{"formula": "In3GaPAs3", "sg": "Amm2", "xc": "PET-OMat-S (machine-learned potential)", "unit cell volume [Å³]": 438.2, "number of atoms in the cell": 16}
{"formula": "Zr4PbC2Se", "sg": "P-6m2", "xc": "GGA-PBEsol", "cell volume V [Å³]": 136.6, "number of formula units Z": 1}